DFT results

GaSe₀.₇₅S₀.₂₅ (P6₃/mmc), configurationally random alloy; HSE06; calculated electronic band gap: 2.1 eV
orthorhombic CoCuFeSn₂ (Pmma); PBEsol; calculated electronic band gap: 0.0 eV
MoNi2 (Cmcm), (001) surface, 4.2 Å film; PBEsol+DMFT; calculated electronic band gap: 0.0 eV
monoclinic CdCsF₄Li (P2₁/m); HSE06; calculated electronic band gap: 6.6 eV
ScBi2SeS3Cl (Cm), +0.75% biaxial strain in the (001) plane; LDA; calculated electronic band gap: 1.5 eV
NbSn2PtSe8 (P2/m); LDA (remark: doubtful: it relaxed to a cell whose proportions differ from the given one's by over 8%); calculated electronic band gap: 0.0 eV
monoclinic Ca₂MoO₅ (C2); HSE06; calculated electronic band gap: 4.4 eV
hexagonal AuCTi₂ (P6₃/mmc); HISS; calculated electronic band gap: 0.0 eV
ZnBeS2 (R3m); HSE06+D3; calculated electronic band gap: 3.8 eV
NbVI6 (P-31m); HSE06+D3(BJ); calculated electronic band gap: 0.9 eV
Pb4SeS3 (R-3m); HSE06; calculated electronic band gap: 0.8 eV
monoclinic AgAu₃Pt (C2/c); r²SCAN; calculated electronic band gap: 0.0 eV